Calculated properties

Crystal & Space group & Case & Theory & DMFT-calculated dc resistivity in the PM phase at 600 K [μΩ·cm] \\
\hline
Mg2MnAu3Sb3 & Imm2 & double counting: fixed, bands: r2scan, kelvin: 600 & r2SCAN+DMFT at 600 K with no U on the anions and a fixed double counting, paramagnetic, with an assumed rate for phonons & 330 \\